Computed values

According to r2SCAN-L, cubic Cd2MnReO6 (Fm-3m, #225) (remark: doubtful; another spin order may be lower) has a magnetic moment per formula unit of 1.50 μB. According to PBEsol, tetragonal FePb2 (I4/mcm, #140) has a magnetic moment per formula unit of 2.37 μB. According to r²SCAN, cubic Na2TlPb (Fm-3m, #225) has a magnetic moment per formula unit of 0.00 μB. According to r²SCAN, monoclinic RbNaMgBr2Cl2 (P21/c, #14) has a magnetic moment per formula unit of 0.00 μB. At the HISS level, tetragonal Ti6CoCuRh4 (I4/mmm, #139) (remark: doubtful; another spin order may be lower) shows a magnetic moment per formula unit of 5.61 μB. According to r²SCAN, tetragonal Ta5Nb5Mo2 (P4/mmm, #123) has a magnetic moment per formula unit of 0.00 μB. According to PBE, trigonal Ti3Cr2Mn7 (P-3m1, #164) (remark: another spin order may be lower) has a magnetic moment per formula unit of 1.38 μB. At the r²SCAN level, WMo3O8 (P1) shows a magnetic moment per formula unit of 0.00 μB. According to r²SCAN, monoclinic Sc2ZrCl4 (P21/m, #11) has a magnetic moment per formula unit of 0.00 μB. At the r²SCAN level, L21 Co2VAl shows a magnetic moment per formula unit of 2.0 μB. At the r2SCAN+rVV10 level, cubic NaAc3Se4 (Pm-3m, #221) shows a magnetic moment per formula unit of 0.00 μB. According to r2SCAN0, triclinic sodium metaphosphate (NaPO3) (P-1, #2) has a magnetic moment per formula unit of 0.00 μB. According to r2SCAN+U, rhombohedral NiCr(BO3)2 (R-3, #148) has a magnetic moment per formula unit of 0.00 μB. At the r²SCAN level, Na6AgCl8 (Fm-3m) shows a magnetic moment per formula unit of 1.00 μB. At the r²SCAN level, AgZn2InTe4 (I-4) shows a magnetic moment per formula unit of 0.00 μB. According to r²SCAN, tetragonal BaSr3V4O12 (P4/mmm, #123) has a magnetic moment per formula unit of 0.00 μB. According to PBEsol, monoclinic Co2Ag2Cu (C2/m, #12) (remark: another spin order may be lower) has a magnetic moment per formula unit of 3.32 μB. At the r2SCAN+rVV10 level, rhombohedral calcium tetraborate (CaB4O7) (R-3, #148) shows a magnetic moment per formula unit of 0.00 μB. According to r²SCAN, tetragonal AuVF6 (P42/mcm, #132) has a magnetic moment per formula unit of 0.00 μB. At the r2SCAN+rVV10 level, TlSbO2 (C2/c) shows a magnetic moment per formula unit of 0.00 μB. According to PBEsol, tetragonal HoAlSiO (P4/nmm, #129) (remark: 4f moments left out) has a magnetic moment per formula unit of 0.00 μB. According to PBEsol, orthorhombic RuIrCo (Imm2, #44) has a magnetic moment per formula unit of 0.80 μB. At the r2SCAN+rVV10 level, rhombohedral Tl3U3SnS8 (R-3m, #166) shows a magnetic moment per formula unit of 7.00 μB. At the r2SCAN+rVV10 level, hexagonal cesium hydride (CsH) (P63/mmc, #194) shows a magnetic moment per formula unit of 0.00 μB.